Calculated properties

Calculations on hexagonal Dy2Mn12P7 [P-6] with DFT (r2SCAN) (remark: metallic, and in good metals electrons carry most of the heat) yield a bulk over shear modulus of 1.14, a longitudinal sound speed of 5.35 km/s, a transverse sound speed of 3.40 km/s, a mean sound speed of 3.74 km/s, a Debye temperature of 461 K and a minimum lattice thermal conductivity of 1.2 W/(m K).
With DFT (r2SCAN), we obtain for orthorhombic AlF4Na [Cmcm] an energy of formation of -3.61 eV per atom.